Calculated properties

* ScHf2NbC3N (Pmma), dilute Cu solute: r²SCAN enthalpy of dissolution per Cu atom 3.06 eV, enthalpy of solution of Cu at saturation 3.06 eV, relaxation volume of the Cu solute 10.4 Å3, change in heat of solution ΔH_sol on going from the elemental reference to saturation 0.00 eV
* KAsTe2 (R3m): PBEsol on HSE06 bands+SOC directionally averaged electron mobility at 300 K 369.3 cm²/Vs, basal-plane component of the electron mobility tensor at 300 K 506.4 cm²/Vs, μ_n (∥ c, T = 300 K) 94.95 cm²/Vs, hole mobility μ_h at 300 K (averaged over directions) 14.04 cm²/Vs, basal-plane hole mobility at 300 K 19.03 cm²/Vs, μ_h along c at 300 K 4.061 cm²/Vs
* cubic LaTe(100) deposited on α-Ta(100): r2SCAN+rVV10 work of separation 2.03 J/m2, minimum interfacial distance 3.04 Å, work function of LaTe minus that of Ta -1.15 eV
* Na3YPu2Te6 (No. 12): r2SCAN+rVV10 m_e* along b 20 m_e, electron m* at 17° relative to the a axis 28 m_e
* KCoUN3 (No. 11): r²SCAN first-neighbor distance r(Co–N) 1.88 Å, first-neighbor distance r(U–N) 2.16 Å, first-neighbor distance r(K–N) 2.91 Å
* ScGe2 (Cmcm), spin-orbit: if heavy: r²SCAN electrical resistivity due to phonon scattering at 300 K in the direction of highest conductivity (r²SCAN plus any spin-orbit coupling correction) 13.58 micro-ohm cm, maximum-to-minimum directional resistivity ratio from r2SCAN with any spin-orbit coupling correction 2.43, r2SCAN Ziman electron-phonon resistivity at 77 K, SOC-corrected where applicable 2.95 micro-ohm cm, (1/ρ)(dρ/dT) of the phonon-limited resistivity at 300 K in r2SCAN with any SOC correction 0.363 % per K, Drude relaxation time at 300 K (r2SCAN, with any spin-orbit correction) 8.1 fs, plasma frequency ω_p (r²SCAN, with any spin-orbit correction) 5.58 eV
* Mg3Ga3Si2TaO14 (No. 150): SevenNet-0 (machine-learned potential) formation energy -2.5 eV atom⁻¹
* HfNiRuAl (No. 216): r²SCAN electronic density of states at the Fermi level N(E_F) 0.57 per eV per atom
* SrCaSi (P-62m): r²SCAN strontium 4d density of states at the Fermi energy per eV per strontium atom 0.004, calcium 3d density of states at the Fermi energy per eV per calcium atom 0.004, silicon 3p density of states at the Fermi energy per eV per silicon atom 0.009
* Tl3CuO2 (No. 92): r2SCAN+U cell volume per atom 23 Å³ per atom
* PbBi6O12 (No. 2): r²SCAN G-modulus 33 GPa, Young's modulus 86 GPa
* Mg4LaZn (P4/mmm): AM05 lowest optical-branch frequency at the BZ center (negative for an imaginary mode) 73.32 cm⁻¹